{"compound": "ZrRh2Pd", "space_group": "P4/mmm", "method": "WC", "volume of the unit cell [Å³]": 61.06, "number of atoms in the cell": 4}
{"compound": "CMoSiW", "space_group": "#25", "method": "LDA", "volume of the unit cell [Å³]": 49.95, "number of formula units Z": 1}
{"compound": "LiZnP", "space_group": "F-43m", "method": "rVV10", "volume of the unit cell (12 atoms) [Å³]": 193.2}
{"compound": "HfO₄Ti", "space_group": "#119", "method": "PBE", "volume of the unit cell [Å³]": 155.2, "number of atoms in the cell": 12}
{"compound": "FeMnPdPt", "space_group": "#99", "method": "PBEsol", "volume of the unit cell [Å³]": 55.77, "number of formula units Z": 1}
{"compound": "half-Heusler RuSbV", "space_group": "#216", "method": "r²SCAN", "volume of the unit cell (12 atoms) [Å³]": 216.8, "volume per atom [Å³]": 18.07}
{"compound": "AsBGaN", "space_group": "#187", "method": "r²SCAN+D3(BJ)", "volume of the unit cell (4 atoms) [Å³]": 64.20}
{"compound": "AsGa₂In₂N₃", "space_group": "#25", "method": "GFN1-xTB (tight binding)", "volume of the unit cell (8 atoms) [Å³]": 134.3}
{"compound": "CdNaS₂Tl", "space_group": "#13", "method": "PET-MAD-S 1.6 (machine-learned potential)", "volume of the unit cell (Z = 2) [Å³]": 307.0, "volume per atom [Å³]": 30.70}
{"compound": "PrS₃Sm", "space_group": "#148", "method": "r²SCAN+rVV10", "volume of the unit cell (hexagonal axes) [Å³]": 831.0, "number of formula units Z": 6}
{"compound": "2H-SSeW", "space_group": "#186", "method": "LDA", "volume of the unit cell [Å³]": 109.1, "number of formula units Z": 2}
{"compound": "α-BeCl2", "space_group": "Ibam", "method": "r²SCAN+rVV10", "volume of the unit cell (Z = 4) [Å³]": 260.0}
{"compound": "CCrNi", "space_group": "#62", "method": "r²SCAN", "volume of the unit cell (Z = 4) [Å³]": 113.0, "volume per atom [Å³]": 9.420}
{"compound": "Al₄Be₂Co", "space_group": "#63", "method": "r²SCAN", "volume of the unit cell (28 atoms) [Å³]": 355.9}
{"compound": "HfMnV", "space_group": "#74", "method": "PBE", "volume of the unit cell [Å³]": 182.4, "number of formula units Z": 4}
{"compound": "RbKZn2F6", "space_group": "Fm-3m", "method": "r²SCAN+D3(BJ)", "volume of the unit cell [Å³]": 536.6, "number of atoms in the cell": 40}
{"compound": "Ag₃Ga₃Zn", "space_group": "#176", "method": "r²SCAN", "volume of the unit cell [Å³]": 234.1, "number of formula units Z": 2}
{"compound": "B₂BaO₃S₃Zr", "space_group": "#1", "method": "HSE06", "volume of the unit cell (10 atoms) [Å³]": 179.1}
{"compound": "BaCu₂LiSb₂", "space_group": "#164", "method": "r²SCAN", "volume of the unit cell [Å³]": 137.4, "number of atoms in the cell": 6}
{"compound": "Ir₂SSb₂Te", "space_group": "#4", "method": "r²SCAN+rVV10", "volume of the unit cell [Å³]": 245.0, "number of formula units Z": 2}
{"compound": "Hg₃MoO₄", "space_group": "#15", "method": "r²SCAN+rVV10", "volume of the unit cell [Å³]": 590.1, "number of formula units Z": 4, "volume per atom [Å³]": 18.44}
{"compound": "As₃Ca₂CuZn₂", "space_group": "#194", "method": "r²SCAN", "volume of the unit cell (Z = 2) [Å³]": 326.9}
{"compound": "BPtRh₂Sc", "space_group": "#123", "method": "PET-OMat-S (machine-learned potential)", "volume of the unit cell (Z = 1) [Å³]": 71.65}
{"compound": "Cu3AuB4Se8", "space_group": "P-4", "method": "r²SCAN+rVV10", "volume of the unit cell (16 atoms) [Å³]": 276.0}
{"compound": "TaW2", "space_group": "Fd-3m", "method": "LDA", "volume of the unit cell (24 atoms) [Å³]": 401.1}
{"compound": "NiO₄Zn₃", "space_group": "#65", "method": "OFR2", "remark": "not the ground state", "volume of the unit cell (16 atoms) [Å³]": 153.1, "volume per atom [Å³]": 9.568}
{"compound": "CGe₃Si₄", "space_group": "#38", "method": "PBEsol", "volume of the unit cell (Z = 2) [Å³]": 293.3}
{"compound": "L12 Pd3Fe", "space_group": "Pm-3m", "method": "r²SCAN", "volume of the unit cell [Å³]": 57.65, "number of formula units Z": 1}
{"compound": "Hg₂Pb₃S₅", "space_group": "#12", "method": "PBEsol", "volume of the unit cell (20 atoms) [Å³]": 477.1}
{"compound": "CuLaO₄Sr", "space_group": "#42", "method": "MACE-MPA-0 (machine-learned potential)", "volume of the unit cell (28 atoms) [Å³]": 376.8, "volume per atom [Å³]": 13.46}
{"compound": "BiSb7P6Se2", "space_group": "Cm", "method": "PET-OMat-S (machine-learned potential)", "volume of the unit cell (32 atoms) [Å³]": 820.5, "volume per atom [Å³]": 25.64}
{"compound": "NbTa₂", "space_group": "#164", "method": "PBEsol", "volume of the unit cell [Å³]": 52.84, "number of formula units Z": 1}